First-principles data

Formula  Symmetry  Theory  Result
orthorhombic La5YAg6  Cmmm  r²SCAN  volume of the conventional unit cell 650.4 Å³; number of atoms in the cell 24; volume per atom 27.10 Å³
Ag13In3  Amm2  PBEsol  cell volume (Z = 2) 560.2 Å³; volume per atom 17.51 Å³
cubic Cr4CuTe8  F-43m  r²SCAN  unit-cell volume (52 atoms) 1366 Å³
orthorhombic MgGePAs  I2_12_12_1  vdW-DF2  volume of the conventional unit cell (Z = 4) 407.8 Å³
orthorhombic Pd5Pt3Si  Imm2  PBEsol  unit cell volume 259.7 Å³; number of formula units Z 2
tetragonal RuRh  P4/mmm  PBE  unit cell volume 28.10 Å³; number of formula units Z 1
FeSe4O10  Pnc2  r²SCAN+U  unit cell volume 422.1 Å³; number of atoms in the cell 30
cubic KB6  Pm-3m  r²SCAN  unit-cell volume 74.83 Å³; number of atoms in the cell 7
monoclinic Re2PI3  P2_1  r²SCAN+rVV10  unit cell volume (Z = 6) 1178 Å³; volume per atom 32.71 Å³
Sr2HfSnO6  I4/m  MACE-MPA-0+D3(BJ) (machine-learned potential)  unit cell volume 270.3 Å³; number of atoms in the cell 20
rhombohedral Cu2Cr3TiSe8  R-3m  r²SCAN  unit cell volume (hexagonal axes) 850.1 Å³; number of atoms in the cell 42
TlTaSe2  P-6m2  r²SCAN  unit cell volume (Z = 1) 100.3 Å³; volume per atom 25.07 Å³